## RbLa(SO4)2 (P2/c)
r2SCAN results
calculated smallest direct band-gap energy E$_{g}$,dir: 5.45 eV

## Y2SnF8 (C2/m)
r2SCAN results
n-type DOS effective mass: 1.4 m0
N$_{C}$ (300 K): 4.2e+19 per cm³
energy offset of the second conduction band from the first: 1.35 eV
effective mass of a hole (m*$_{h}$): 6.3 m0
density-of-states mass m$_{d}$* for holes: 11 m0
effective density of states in the valence band at 300 K: 8.7e+20 per cm³

## Rb$_{3}$SiF$_{7}$ (P4/mbm), electron carriers
r2SCAN + SOC results
(S²σ/τ)_max at T = 300 K: 2.9 ×10¹⁰ W/(m K² s)
(S²σ/τ)_max at T = 600 K: 8.2 ×10¹⁰ W/(m K² s)
(S²σ/τ)_max at T = 900 K: 15 ×10¹⁰ W/(m K² s)

## Ac6CdSi2S14 (P3)
r2SCAN+rVV10 results
E$_{f}$: -2.02 eV atom⁻¹

## In$_{4}$AuPdEu$_{2}$ (Amm2)
r2SCAN results
calculated fundamental gap including spin–orbit effects: 0.00 eV

## CsInO2 (Pna21)
r2SCAN shifted to the HSE06 gap results
long-wavelength limit of the optical refractive index n$_{∞}$: 1.83
optical dielectric constant: 3.34
n(589 nm): 1.88
zero-frequency electronic birefringence Δn(0): 0.040
Δn(589 nm): 0.042
constringence: 20

## CsCu2NbTe4 (Pna21)
r2SCAN+rVV10 results
band-gap shift per unit pressure: -55.1 meV/GPa
calculated ∂E$_{g}$/∂(ln V): 1.08 eV
calculated volume deformation potential of the minimum direct band gap: 0.94 eV
bulk modulus: 19.6 GPa

## ZnNi$_{5}$Pt$_{6}$ (Immm), (001) slab, thickness t = 17.2 Å
PBEsol results
DOS within ~0.2 eV of E$_{F}$: 1.410 states/eV per atom
spin polarization ratio near the Fermi energy: -39.94 %
maximum atom-resolved spin moment: 0.742 μB

## FrAuTl2 (Cmcm)
r2SCAN results
Au 5d contribution to N(E$_{F}$) in states per eV per Au atom: 0.11
Tl 6s contribution to N(E$_{F}$) in states per eV per Tl atom: 0.077
Tl 6p contribution to N(E$_{F}$) in states per eV per Tl atom: 1.05

## Al$_{2}$Ga$_{2}$Li$_{5}$ (P$\bar{3}$m1), (0001) slab
PBEsol results
specific surface energy: 0.71 J/m2

## Gd2Cu(SO4)2(TeO3)2 (P-1)
r2SCAN+U results
bulk modulus K: 56 GPa

## zinc-blende ZnTe, P–vacancy defect pair (PTe–VZn)
r2SCAN results
remark: P_Te–v_Zn can rearrange into a lower defect
binding energy E$_{b}$ for ($\mathrm{P_{Te}}$–$\mathrm{V_{Zn}}$)′ from $\mathrm{P_{Te}}$′ + $\mathrm{V_{Zn}}^{×}$ (positive means attraction): -0.17 eV
binding energy E$_{b}$ for ($\mathrm{P_{Te}}$–$\mathrm{V_{Zn}}$)′′ from $\mathrm{P_{Te}}$′ + $\mathrm{V_{Zn}}$′ (positive means attraction): -0.33 eV
binding energy E$_{b}$ for ($\mathrm{P_{Te}}$–$\mathrm{V_{Zn}}$)′′′ from $\mathrm{P_{Te}}$′ + $\mathrm{V_{Zn}}$′′ (positive means attraction): -1.36 eV

## PdBa$_{6}$S$_{5}$ (C2/m)
r2SCAN+rVV10 results
calculated energy gap: 1.83 eV

## Rh$_{3}$Mn$_{2}$Sb (P$\bar{3}$m1), +3% biaxial (0001) strain at constant perpendicular cell length
mBEEF results
magnetic moment per atom: 1.67 μB per atom

## Ga$_{2}$CS (I$\bar{4}$2d), -3.6% biaxial (100) strain at constant perpendicular cell length
HSE06 results
calculated energy gap: 2.27 eV

## NiPt3Ag2 (P-3m1)
r2SCAN results
reflectivity (450 nm): 54 %
reflectivity (550 nm): 61 %
reflectivity (633 nm): 68 %
reflectivity (650 nm): 69 %